DFT results

Crystal & Space group & Functional & Unit cell volume [Å³] & Number of formula units Z \\
\hline
Ni$_{4}$Al$_{2}$Ti$_{9}$O$_{25}$ & P2$_{1}$, no. 4 & r²SCAN+U & 889.6 & 2 \\